First-principles data

[r²SCANh] Lu2MgO4 [Fd-3m]: magnetic moment per formula unit = 0.00 μB
[vdW-DF2] Pt3Co [Pm-3m]: magnetic moment per formula unit = 2.84 μB
[r2SCAN] PdZrSi [Pnma]: magnetic moment per formula unit = 0.00 μB
[r2SCAN] Ta3Nb7 [C2/m]: magnetic moment per formula unit = 0.00 μB
[PBEsol] AuIrSc4 [P4/mmm] (remark: doubtful; another spin order may be lower): magnetic moment per formula unit = 1.04 μB
[PBEsol] Ni3Ta2P3 [Amm2]: magnetic moment per formula unit = 0.00 μB
[r2SCAN] MoBi2O6 [Pca2_1]: magnetic moment per formula unit = 0.00 μB
[PBE] MnNa2Cl4 [Pbam] (remark: other calculations of this phase find no net moment): magnetic moment per formula unit = 5.00 μB
[PBE+U] V2NiPtO6 [Pbam] (remark: another spin order may be lower): magnetic moment per formula unit = 4.22 μB
[r2SCAN] Al7LiSi2N10 [P2_1]: magnetic moment per formula unit = 0.00 μB
[r2SCAN] KAu(CN)2 [R-3m]: magnetic moment per formula unit = 0.00 μB
[r2SCAN] Fe6GaTe2 [Cmcm] (remark: the magnetic order is undecided): magnetic moment per formula unit = 16.47 μB